{"formula": "V6MnCo", "sg": "Cmmm, no. 65", "case": "(010) plane strained biaxially by -0.75%", "xc": "r2SCAN+rVV10", "volume [Å³/atom]": 12.0}
{"formula": "P213 OsSi(100) on P3221 SiO2(01-11), fit 3", "xc": "r2SCAN+rVV10 with HSE06 band edges", "valence offset (film less substrate) [eV]": 3.89, "conduction offset (film less substrate) [eV]": -3.18}
{"formula": "TeSbCl", "sg": "P3m1", "xc": "GLLB-SC", "calculated band gap [eV]": 1.93}
{"formula": "CoRh6Pt", "sg": "P4/mmm, no. 123", "xc": "DFT (r2SCAN)", "states at the Fermi level per eV per atom of its element (Co 3d)": 0.63, "states at the Fermi level per eV per atom of its element (Rh 4d)": 1.08, "states at the Fermi level per eV per atom of its element (Pt 5d)": 0.88}
{"formula": "ZnMn3O7", "sg": "R-3, no. 148", "xc": "r2SCAN+U", "net magnetic moment [μB/atom]": 0.82}
{"formula": "Ca2RhPuO6", "sg": "P2_1/c, no. 14", "xc": "r2SCAN+U", "nearest neighbours (Rh–O) [Å]": 2.04, "nearest neighbours (Pu–O) [Å]": 2.13, "nearest neighbours (Ca–O) [Å]": 2.35}
{"formula": "Bi2O2Te", "sg": "I4/mmm", "case": "+1.6% biaxial strain in the (001) plane", "xc": "hybrid DFT (HSE06)", "lowest optical phonon at the zone centre (negative if imaginary) [cm⁻¹]": -36.91}
{"formula": "ordered W0.5Mo0.5Se2", "sg": "R3m, no. 160", "case": "Mo_Se⁰ center (site 4 of 4), 24-atom supercell, referenced to the pure elements", "xc": "r2SCAN+rVV10", "formation energy [eV]": 4.96}
{"formula": "Ba3Ag2P4", "sg": "C2/m, no. 12", "xc": "r2SCAN+rVV10", "mean Bader basin volume (Ba) [Å³]": 26.3, "mean Bader basin volume (Ag) [Å³]": 22.8, "mean Bader basin volume (P) [Å³]": 25.0}
{"formula": "K3CaV2O8", "sg": "C2/m, no. 12", "xc": "r2SCAN shifted to the HSE06 gap", "calculated onset above band gap [eV]": 0.04, "onset of direct absorption at 10 per μm [eV]": 2.74, "direct absorption at 589 nm [per μm]": 0.00, "efficiency of an ideal solar cell 0.5 μm thick by direct absorption [%]": 9.8}
{"formula": "Zr5Si3(0001) grown on TlInSe2(100)", "xc": "r2SCAN+rVV10", "shortest distance across [Å]": 2.58, "interface dipole [eV]": -1.91}
{"formula": "NbPd3Pt4", "sg": "I4/mmm, no. 139", "xc": "DFT (r2SCAN)", "unscreened plasma energy of free electrons [eV]": 4.01, "least unscreened plasma energy over polarisations [eV]": 3.11, "plasmonic quality −ε1/ε2 at 633 nm": 0.32, "sunlight absorbed by an opaque piece [%]": 31, "daylight through a 10 nm film [%]": 15, "width of hyperbolic range [eV]": 0.00}
{"formula": "KPbBi", "sg": "P6_3mc, no. 186", "xc": "hybrid DFT (HSE06)", "calculated band gap [eV]": 0.37}
{"formula": "K2TcI6", "sg": "P21/c", "xc": "r2SCAN+rVV10", "field gradient Vzz (K) [×10²¹ V/m²]": 0.45, "field gradient's asymmetry (K)": 0.95, "quadrupole coupling size (K) [MHz]": 0.655, "highest NQR line (K) [MHz]": 0.373, "field gradient Vzz (Tc) [×10²¹ V/m²]": -0.59, "field gradient's asymmetry (Tc)": 0.49}
{"formula": "Ba2InGaSe5", "sg": "Cmc2_1, no. 36", "xc": "r2SCAN+rVV10", "volume [Å³/atom]": 28.5}
{"formula": "Y3ZrAl8", "sg": "P3m1, no. 156", "xc": "DFT (r2SCAN)", "reflectance (450 nm) [%]": 55, "reflectance (550 nm) [%]": 55, "reflectance (633 nm) [%]": 56, "reflectance (650 nm) [%]": 56}
{"formula": "UAu2", "sg": "Cmmm, no. 65", "case": "(001) plane strained biaxially by +1%", "xc": "PBEsol+SOC", "calculated band gap [eV]": 0.00}
{"formula": "CsLaZnTe3", "sg": "Cmcm, no. 63", "case": "bands: r2scan, direction: fastest, kelvin: 300, field: 100, length: 50", "xc": "Monte Carlo on r2SCAN's valleys", "remark": "with couplings borrowed from higher states", "maximum drift velocity of electrons [10⁷ cm/s]": 0.59, "field at which electrons reach 90% of their maximum velocity [kV/cm]": 91, "field at the electrons' peak velocity [kV/cm]": 120, "fall of the electrons' velocity between the field of its maximum and twice that field [%]": 21, "drift velocity of electrons at 100 kV/cm [10⁷ cm/s]": 0.56, "mean energy of electrons at 100 kV/cm [eV]": 0.125}
{"formula": "Cd(OH)2", "sg": "P-3m1, no. 164", "xc": "r2SCAN+rVV10", "rms displacement along one axis at 0 K (Cd) [Å]": 0.041, "rms displacement along one axis at 0 K (O) [Å]": 0.063, "rms displacement along one axis at 0 K (H) [Å]": 0.156}
{"formula": "HfRhSn", "sg": "P-62m, no. 189", "xc": "DFT (r2SCAN)", "calculated band gap [eV]": 0.00}
{"formula": "C12H12CdI2N6", "sg": "P-1, no. 2", "case": "(1 1 -1) facet, outermost layer 2 H, subsurface 2 H and C2I, from the bulk band edges", "xc": "hybrid DFT (HSE06)", "surface electron affinity [eV]": 3.91}
{"formula": "Al2GeSe", "sg": "I-42d, no. 122", "case": "V_Ge center", "xc": "DD-RSH-CAM", "remark": "further charges may be stable", "transition level above valence band (+2/0) [eV]": 0.43, "transition level below conduction band (+2/0) [eV]": 1.46, "transition level above valence band (0/-2) [eV]": 1.24, "transition level below conduction band (0/-2) [eV]": 0.65}
{"formula": "GaRu electrode on a-HfO2", "xc": "DFT (r2SCAN)", "remark": "a learned potential made the glass", "work function of the parted electrode [eV]": 4.321, "unrelaxed work of separation [J/m²]": 1.189}
{"formula": "Ti4Au2CN", "sg": "P-3m1", "xc": "DFT (r2SCAN)", "states at the Fermi level [per eV per atom]": 0.51}